Simulation summary

1. lead tetrafluoride in I4/mmm, #139: r2SCAN+rVV10 (remark: without LO-TO splitting) highest zone-center phonon 603 cm⁻¹
2. Mg2VO4 in I41/amd: r2SCAN+U electron mass (in the ab plane) 4.6 m_e, electron mass (along c) 21 m_e
3. C8H12CaN2O8 in P21/c, #14: HSE06 theoretical least direct gap 6.07 eV, theoretical band gap with spin-orbit coupling 5.81 eV
4. L-antimony(III) oxyfluoride, F self-interstitial (F_{i}), optimal growth conditions for forming the defect: r2SCAN+rVV10 with HSE06 band edges formation energy with Fermi level at valence band top (charge -1) 2.53 eV
5. YVO4(110) [I41/amd] with a BaPbO3(110) [Imma] overlayer: r2SCAN+rVV10 with HSE06 band edges valence offset (film less substrate) 0.929 eV, conduction offset (film less substrate) -3.01 eV
6. ScPd3(110) [Pm-3m]/BaTiO3(11-20) [R3m] interface: r2SCAN+rVV10 (remark: this method failed a lab check: work of separation) work of separation 2.06 J/m²
7. scandium nickel antimonide (Sc12Ni5Sb) in Immm, #71: r2SCAN mean Bader charge (Sc) 1.13 e, mean Bader charge (Ni) -2.26 e, mean Bader charge (Sb) -2.22 e
8. Ta2O5 in Cmcm: r2SCAN energy above hull 79 meV/atom, cohesive energy 7.31 eV/atom, density 7.47 g/cm³, formation energy with spin-orbit coupling -3.007 eV/atom; vs measured: Ta2O5 (phase not stated): density = 7.8 g/cm³, formation enthalpy = -2100 kJ/mol (298 K); Ta2O5 (rhombic): cohesive energy = 7.1745 eV per atom (0 K)
9. cesium potassium gold chloride (CsKAu2Cl8) in C2, #5, +1.5% [010]/[001] shear strain: r2SCAN (remark: doubtful) electron effective mass 6.66 electron masses
10. ZnC4H4Se4 in C2, #5: PBEsol formation energy 0.08 eV per atom
11. W-Co-Ni compound WCo2Ni in I-4m2, #119, neutral Ni on the Co site (Ni_{Co}) (site 2 of 2), 36-atom host supercell: PBEsol density of states within about 0.4 eV of the Fermi level 1.056 states/eV per atom, spin polarisation near the Fermi level -24.51 %, net spin moment of the cell 7.9 μB, largest spin moment on one atom 0.603 μB
12. C6H4N2O10Zn in C2/c, #15: HSE06 theoretical band gap 3.08 eV